Simulation summary

Within rVV10, Hf2VSSe5 [P3m1] (on the lattice of Hf2SnSSe5) is found to have a total magnetic moment per atom of 0.12 μ_B/atom.

Within r2SCAN+U+rVV10, K4VBr6 [R-3c, no. 167] is found to have a total magnetic moment per atom of 0.00 μ_B/atom.

Within DFT-PBEsol, a slab model of the (11-20) surface of La4N2O (about 9 Å thick (on the ordered crystal's own axes), with Gd for the outermost La) is found to have a total magnetic moment per atom of 1.64 μ_B/atom.

CrPt2Cu [P4/mmm, no. 123] was studied in DFT (r2SCAN), where its total magnetic moment per atom equals 0.82 μ_B/atom.

PrZrIr [Pnma, no. 62] was studied in DFT (r2SCAN) (remark: 4f moments left out), where its total magnetic moment per atom equals 0.00 μ_B/atom.

Within DFT (r2SCAN), CuCrSe2 [R3m] is found to have a total magnetic moment per atom of 0.00 μ_B/atom.

Within DFT (r2SCAN), EuAuP [I-4m2, no. 119] is found to have a total magnetic moment per atom of 2.32 μ_B/atom.

Within DFT (r2SCAN), Sr2TaNiS5 [P21] is found to have a total magnetic moment per atom of 0.00 μ_B/atom.

CsGa3S5 [P2_1/c, no. 14] was studied in r2SCAN+rVV10, where its total magnetic moment per atom equals 0.00 μ_B/atom.

Within DFT (r2SCAN), GdCl2F [C2/c, no. 15] is found to have a total magnetic moment per atom of 0.00 μ_B/atom.

Within r2SCAN+U, CuZnV2O6 [C2/m, no. 12] is found to have a total magnetic moment per atom of 0.00 μ_B/atom.

Sn2SbTe [P4/nmm, no. 129] was studied in r2SCAN+rVV10, where its total magnetic moment per atom equals 0.00 μ_B/atom.

CaMn4S8 [R-3m, no. 166] was studied in DFT (r2SCAN), where its total magnetic moment per atom equals 0.35 μ_B/atom.

Within DFT (r2SCAN), NaZnInS3 [R3m] is found to have a total magnetic moment per atom of 0.00 μ_B/atom.

Within HISS, 1T-vanadium(IV) selenide (+1.5% shear strain between [1-100] and [11-20]) (remark: doubtful: the cells may be in different spin or electronic states, so their differences needn't come from the stated change) is found to have a total magnetic moment per atom of 0.36 μ_B/atom.

Within DFT (r2SCAN), K3Gd(BH4)6 [P2_1/c, no. 14] is found to have a total magnetic moment per atom of 0.21 μ_B/atom.

Within DFT (r2SCAN), HoOs2 [P63/mmc] (remark: 4f moments left out) is found to have a total magnetic moment per atom of 0.00 μ_B/atom. Experiment gives it a saturation moment per atom of 2 μB (MgZn2 type, 0 K).

Within r2SCAN+U, CuCd3O4 [C2/m, no. 12] is found to have a total magnetic moment per atom of 0.00 μ_B/atom.

Within DFT (r2SCAN), VNi5Pt2 [Pbam, no. 55] is found to have a total magnetic moment per atom of 0.29 μ_B/atom.

A15 triniobium germanide was studied in r2SCAN0, where its total magnetic moment per atom equals 0.18 μ_B/atom.

La3PdN [P2/m] was studied in r2SCAN+rVV10, where its total magnetic moment per atom equals 0.05 μ_B/atom.

Within r2SCAN+U+rVV10, LiTl2CrCl6 [P-3m1, no. 164] is found to have a total magnetic moment per atom of 0.00 μ_B/atom.

Within DFT (r2SCAN), MnNi6Ir2 [P-1] is found to have a total magnetic moment per atom of 0.95 μ_B/atom.

GdCuOSe [P4/nmm, no. 129] (+1.5% uniaxial strain along [100]) was studied in hybrid DFT (HSE06), where its total magnetic moment per atom equals 1.75 μ_B/atom.

Within r2SCAN+rVV10, Al2BiSb [I-42d, no. 122] is found to have a total magnetic moment per atom of 0.00 μ_B/atom.

Pt4NiGa [Cmmm, no. 65] was studied in BLYP, where its total magnetic moment per atom equals 0.14 μ_B/atom.

Within DFT (r2SCAN), La2TiPd3Sn4 [P-4m2] is found to have a total magnetic moment per atom of 0.00 μ_B/atom.

Within DFT (r2SCAN), Sr2PuHfO6 [C2/m] is found to have a total magnetic moment per atom of 0.40 μ_B/atom.

Sr2FeTeO6 [P-1, no. 2] was studied in r2SCAN+U, where its total magnetic moment per atom equals 0.00 μ_B/atom.

Li3NbTe4 [P-43m, no. 215] was studied in r2SCAN+rVV10, where its total magnetic moment per atom equals 0.00 μ_B/atom.

CrMoN2 [P4/mmm, no. 123] was studied in PBEsol+SOC, where its total magnetic moment per atom equals 0.47 μ_B/atom.

Na3MnCr2Se6 [C2/m, no. 12] was studied in DFT (r2SCAN), where its total magnetic moment per atom equals 0.83 μ_B/atom.